DFT results

a search for surface states (r2SCAN+rVV10) gives monoclinic Be2Ge2AsP3 (C2) (remark: may differ on a face or cut of like energy) a calculated band gap narrowing due to unoccupied surface states of 0.45 eV, a calculated intrusion of filled surface bands into the bulk gap of 0.00 eV and a calculated portion of the bandgap spanned by surface states of 0.45 eV.